Task: estimate the r2SCAN meta-GGA result for the niobium vanadium tin silicide Nb<sub>4</sub>VSn<sub>2</sub>Si in I4/mcm.
Answer: unit-cell volume (Z = 4) 563.8 Å³

Q: What does r²SCAN+rVV10 give for K<sub>6</sub>Si<sub>2</sub>O<sub>7</sub> in P2<sub>1</sub>/c?
A: The volume of the unit cell is 499.2 Å³ and the number of atoms in the cell is 30.

Q: What does DFT (PBE) give for L21 MnRh<sub>2</sub>Ge?
A: The conventional cell volume (Z = 4) is 224.4 Å³.

Q: What does PET-MAD-S 1.6 (machine-learned potential) give for Sr2CdSb2 in Cmc21?
A: The unit cell volume (20 atoms) is 675.2 Å³.

Q: What does r2SCAN meta-GGA give for Ba<sub>16</sub>TiOsW<sub>6</sub>O<sub>40</sub> in Cm?
A: The unit-cell volume (Z = 2) is 1966 Å³ and the volume per atom is 15.36 Å³.

Task: estimate the r2SCAN meta-GGA result for the cesium scandium telluride CsScTe<sub>2</sub> in I-42d.
Answer: volume of the conventional unit cell (16 atoms) 736.5 Å³

Q: What does r2SCAN meta-GGA give for intermetallic Nb<sub>4</sub>Au<sub>3</sub> in P6/mmm?
A: The volume of the unit cell (Z = 1) is 124.9 Å³.

Task: estimate the DFT-LDA result for hexagonal TaB<sub>2</sub>.
Answer: unit cell volume 26.55 Å³, number of atoms in the cell 3 and volume per atom 8.850 Å³

Task: estimate the r2SCAN meta-GGA result for Pt2CdZn in P4/mmm.
Answer: conventional cell volume 62.20 Å³ and number of formula units Z 1

Task: estimate the r²SCAN+rVV10 result for Nb<sub>3</sub>SbTe<sub>3</sub> in P6<sub>3</sub>/m.
Answer: cell volume 359.0 Å³ and number of formula units Z 2

Q: What does PBEsol+D3(BJ)-ATM+SOC give for InAlBi2 in P-4m2?
A: The unit cell volume is 272.2 Å³ and the number of formula units Z is 2.

Q: What does r²SCAN+U give for AgZnCrF6 in P-31c?
A: The unit cell volume (18 atoms) is 246.4 Å³.

Task: estimate the MACE-MPA-0 (machine-learned potential) result for Zn<sub>3</sub>HgSSe<sub>3</sub> in Pm.
Answer: volume of the unit cell 195.7 Å³ and number of formula units Z 1

Q: What does DFT-LDA give for Zr<sub>3</sub>TeS<sub>3</sub>Se<sub>2</sub> in Cm?
A: The cell volume V is 425.5 Å³ and the number of atoms in the cell is 18.

Q: What does HSE03 give for Al5InAs6 in P-31m?
A: The conventional cell volume is 227.8 Å³, the number of formula units Z is 1 and the volume per atom is 18.99 Å³.

Q: What does r2SCAN meta-GGA give for RbV<sub>2</sub>IO<sub>8</sub> in C2/m?
A: The unit-cell volume is 418.6 Å³ and the number of formula units Z is 2.

Task: estimate the PET-OMat-S+D3(BJ) (machine-learned potential) result for Hg4SSeTe2 in I-42m.
Answer: unit cell volume 501.3 Å³, number of formula units Z 2 and volume per atom 31.33 Å³

Task: estimate the SevenNet-l3i5 (machine-learned potential) result for Si2N2O in Cmc21.
Answer: conventional cell volume 243.4 Å³, number of formula units Z 4 and volume per atom 12.17 Å³

Task: estimate the r²SCAN+rVV10 result for intermetallic Y<sub>3</sub>NiLi<sub>2</sub>Al<sub>3</sub> in P-62m.
Answer: unit cell volume 180.3 Å³ and number of formula units Z 1

Q: What does r2SCAN meta-GGA give for the cesium potassium oxide CsKO in C2/m (remark: doubtful: it relaxed to a cell whose proportions differ from the given one's by over 8%)?
A: The unit cell volume is 360.7 Å³ and the number of atoms in the cell is 12.

Q: What does DFT (PBEsol) give for intermetallic Lu<sub>3</sub>PdNi<sub>2</sub> in P4/mmm?
A: The unit cell volume is 107.5 Å³ and the number of atoms in the cell is 6.

Task: estimate the DFT (PBEsol) result for the zinc telluride ZnTe.
Answer: unit cell volume 221.9 Å³ and number of formula units Z 4

Q: What does PET-MAD-S 1.6 (machine-learned potential) give for Ga<sub>2</sub>NAs in R3m?
A: The unit cell volume (hexagonal axes) is 206.9 Å³ and the number of formula units Z is 3.

Q: What does BLYP give for pyrophanite (MnTiO3) in R-3?
A: The unit-cell volume (hexagonal axes, Z = 6) is 337.5 Å³.

Q: What does r2SCAN meta-GGA give for cubic Laves phase SrIr<sub>2</sub>?
A: The volume of the conventional unit cell (24 atoms) is 456.5 Å³.

Q: What does MEAM (force field) give for FePt3 in P63/mmc?
A: The unit cell volume (8 atoms) is 113.9 Å³.

Task: estimate the r2SCAN meta-GGA result for ScZrTiAl in P4/nmm.
Answer: volume of the conventional unit cell 157.3 Å³ and number of atoms in the cell 8

Q: What does MS1 give for the calcium magnesium phosphide CaMg<sub>5</sub>P<sub>4</sub> in P-3m1?
A: The volume of the conventional unit cell is 206.2 Å³, the number of atoms in the cell is 10 and the volume per atom is 20.62 Å³.

Q: What does DFT-LDA give for MgAlIn2 in I-4m2?
A: The volume of the conventional unit cell is 167.3 Å³ and the number of formula units Z is 2.

Task: estimate the WC result for Rb<sub>4</sub>KNaLi<sub>2</sub>Te<sub>4</sub> in I-42m.
Answer: unit cell volume 864.1 Å³, number of atoms in the cell 24 and volume per atom 36.00 Å³

Task: estimate the r2SCAN meta-GGA result for RbKAgO(NO<sub>3</sub>) in Pca2<sub>1</sub>.
Answer: volume of the unit cell 568.0 Å³ and number of formula units Z 4

Task: estimate the HSE06 hybrid DFT result for Cu<sub>2</sub>Ge<sub>3</sub>O<sub>8</sub> in C2/m (remark: not the ground state).
Answer: conventional cell volume (Z = 2) 267.8 Å³